Computed values

compound & symmetry & system & theory & remark & surface energy [J/m2] \\
\hline
orthorhombic Ir5Ta & Cmmm, no. 65 & (010) facet, 17.4 Å thick layer & HSE06 hybrid DFT & doubtful: it includes the strain energy of another functional's geometry & 3.0 \\
monoclinic W2La5O12 & C2/m, no. 12 & (001) facet & r²SCAN+U+rVV10 & may be polar & 1.3 \\
orthorhombic AuPt2Ca3 & Cmmm, no. 65 & (100) facet, 9.8 Å thick layer & GGA-PBEsol & - & 0.7 \\
orthorhombic Al2Co3Ge2 & Immm, no. 71 & (114) facet & r2SCAN meta-GGA & - & 1.6 \\
MAX-phase niobium germanium carbide & - & (10-10) facet & r2SCAN meta-GGA & - & 1.9 \\
tetragonal Cu4CaP2 & P4_2/mnm, no. 136 & (001) facet, 3.7 Å thick layer & SOGGA & doubtful: it includes the strain energy of another functional's geometry & 1.3 \\
CaPtZn3 & Cmcm & (110) surface, 20.5 Å film & SOGGA & doubtful: it includes the strain energy of another functional's geometry & 1.1 \\
cubic Pd3PrS4 & Pm-3n, no. 223 & (111) facet & RPBE & - & 0.6 \\
HfZr3O8 & P-42m & (001) surface & r2SCAN meta-GGA & - & 1.4 \\
tetragonal NbTi4N5 & I4/m, no. 87 & (001) facet & r2SCAN meta-GGA & - & 1.4 \\
PbSn4Te5 & I4/mmm & (112) surface & r²SCAN+rVV10 & - & 0.3 \\
monoclinic Al3SiCN3 & Pm, no. 6 & (011) facet & r2SCAN meta-GGA & may be polar & 2.6 \\